Simulation summary

Formula, Theory, Coefficient of thermal expansion (CTE) in the a direction at 300 K [10⁻⁶/K], b-axis CTE at 300 K [10⁻⁶/K], αc(300 K) [10⁻⁶/K]
wolframite InNbO4, r2SCAN, 5.3, 3.7, 4.3